DFT results

According to DFT-PBEsol, Zr3NiSi4 (Pm) has a unit cell volume (Z = 1) of 130.0 Å³ and a volume per atom of 16.25 Å³. According to r2SCAN+rVV10, trigonal lithium chromium vanadium fluoride LiCrVF6 (P-31c, trigonal) has a volume of the unit cell of 187.9 Å³ and a number of formula units Z of 2. According to DFT-PBE, tetragonal intermetallic FeAg (P4/mmm, tetragonal) has a cell volume (2 atoms) of 30.21 Å³. At the DFT-HSE06 level, rhombohedral Al2In3AsSb4 (R3m, rhombohedral) shows a cell volume (hexagonal axes) of 940.0 Å³ and a number of formula units Z of 3. According to r2SCAN+U, TiV2O7 (C2) has a unit cell volume (60 atoms) of 717.6 Å³ and a volume per atom of 11.96 Å³. According to PET-MAD-S 1.6 (machine-learned potential), Ga5P4As (Cm) has a conventional cell volume of 414.1 Å³ and a number of formula units Z of 2. At the PET-OMat-S+D3(BJ) (machine-learned potential) level, monoclinic gallium aluminum phosphide Ga4AlP5 (Cm, monoclinic) shows a conventional cell volume of 403.8 Å³, a number of formula units Z of 2 and a volume per atom of 20.19 Å³. According to PBE+U, monoclinic manganese tungsten oxide Mn2W2O7 (C2/m, monoclinic) has a unit cell volume (Z = 2) of 305.1 Å³.